| Crystal | Space group | Theory | Result |
|---|---|---|---|
| tetragonal As3 S1 Th2 | P4mm | PBEsol | square-wire resistivity ρ (w = 8 nm, T = 300 K) 43.1 μΩ-cm |
| RbK7ZnSn | P3m1 | PBEsol | square-wire resistivity ρ (w = 8 nm, T = 300 K) 27.4 μΩ-cm |
| trigonal C6 K1 Pt1 Sb2 | P3m1 | PBEsol | square-wire resistivity ρ (w = 8 nm, T = 300 K) 32.2 μΩ-cm |
| hexagonal Zn1 Zr7 | P-6m2 | PBEsol | square-wire resistivity ρ (w = 8 nm, T = 300 K) 149.4 μΩ-cm |
| hexagonal Hf4 Se1 Te1 | P-6m2 | PBEsol | square-wire resistivity ρ (w = 8 nm, T = 300 K) 58.7 μΩ-cm |
| hexagonal Ti₂SnC (titanium tin carbide) | P-6m2 | PBEsol | square-wire resistivity ρ (w = 8 nm, T = 300 K) 20.2 μΩ-cm |
| tetragonal H3 Sc2 | P-4m2 | PBEsol | square-wire resistivity ρ (w = 8 nm, T = 300 K) 43.7 μΩ-cm; electron–phonon resistivity ρe-ph at 300 K times mass density 76.6 μΩ cm g/cm³ |
| trigonal K5 Li5 Sb2 | P-3m1 | PBEsol | square-wire resistivity ρ (w = 8 nm, T = 300 K) 35.3 μΩ-cm |
| HfOs | Pm-3m | PBEsol | square-wire resistivity ρ (w = 8 nm, T = 300 K) 26.9 μΩ-cm |
| rhombohedral In1 Ni3 Pb1 S2 | R-3m | PBEsol | square-wire resistivity ρ (w = 8 nm, T = 300 K) 83.0 μΩ-cm |